DFT results

wurtzite magnesium telluride (space group P6_3mc), carriers: holes
functional: a model fitted to full electron-phonon transport (PBEsol, on bands fitted to HSE06's, with spin-orbit coupling)
optimised power factor S²σ for hole doping (directional mean, model calibrated on full matrix elements): 6.4 μW/(cm K²)